compound & symmetry & theory & lowest optical phonon at the zone centre (negative if imaginary) [cm⁻¹] & mean electronic relative permittivity & long-wavelength refractive index (mean over directions) \\
\hline
Y2Sc3In2N7 & R3m & r2SCAN & 64.76 & 8.516 & 2.918 \\